DFT-r2SCAN predicts that rhombohedral Sr₃Ta₄O₁₂F₂ (space group R-3m) has an electron DOS mass m_de of 1.3 m_e, an effective density of states in the conduction band at room temperature of 3.8e+19 per cm³, an energy separation to the next conduction band of 0.00 eV, a valence-band hole effective mass of 3.0 m_e, a density of states effective mass of holes of 8.9 m_e and a valence-band effective DOS at room temperature of 6.7e+20 per cm³.

DFT-r2SCAN predicts that rhombohedral AlCmO₃ (space group R-3c) has an electron DOS mass m_de of 28 m_e, an effective density of states in the conduction band at room temperature of 3.7e+21 per cm³, an energy separation to the next conduction band of the same spin of 0.00 eV, a valence-band hole effective mass of 2.1 m_e, a density of states effective mass of holes of 9.4 m_e and a valence-band effective DOS at room temperature of 7.2e+20 per cm³.

r²SCAN+rVV10 predicts that trigonal CsAgPdBr₆ (space group P312) has an electron DOS mass m_de of 7.1 m_e, an effective density of states in the conduction band at room temperature of 4.7e+20 per cm³, an energy separation to the next conduction band of 0.06 eV, a valence-band hole effective mass of 11 m_e, a density of states effective mass of holes of 13 m_e and a valence-band effective DOS at room temperature of 1.1e+21 per cm³.

r²SCAN+rVV10 predicts that Y3AlSe6 (space group Cmc21) has an electron DOS mass m_de of 1.1 m_e, an effective density of states in the conduction band at room temperature of 2.7e+19 per cm³, an energy separation to the next conduction band of 0.45 eV, a valence-band hole effective mass of 0.78 m_e, a density of states effective mass of holes of 2.0 m_e and a valence-band effective DOS at room temperature of 7.2e+19 per cm³.